{"compound": "Ag₂MgC₂O₆", "space_group": "C2/m, monoclinic", "method": "r²SCAN", "mean electron effective mass [m_e]": 0.52}
{"compound": "ordered Ba₀.₅Ca₀.₅S", "space_group": "R3̄m, rhombohedral", "method": "r2SCAN+rVV10", "mean electron effective mass [m_e]": 0.44}
{"compound": "GaAlBeTe₄", "space_group": "I4̄, tetragonal", "system": "1:1 superlattice", "method": "GGA-PBEsol", "mean electron effective mass [m_e]": 0.33}
{"compound": "ordered Rb₀.₇₅K₀.₂₅Br", "space_group": "Pm3̄m, cubic", "method": "r2SCAN+rVV10", "mean electron effective mass [m_e]": 0.39}
{"compound": "Ba₅B₃O₉Br", "space_group": "C222₁, orthorhombic", "method": "r²SCAN", "mean electron effective mass [m_e]": 0.63}
{"compound": "CaPb4S5", "space_group": "I4/m", "method": "r²SCAN", "mean electron effective mass [m_e]": 0.27}
{"compound": "SrMnInCl5", "space_group": "C2/c", "method": "r2SCAN+U+rVV10", "mean electron effective mass [m_e]": 1.90}
{"compound": "Cu₂CaSeS", "space_group": "C2/m, monoclinic", "method": "GGA-PBEsol", "mean electron effective mass [m_e]": 0.15}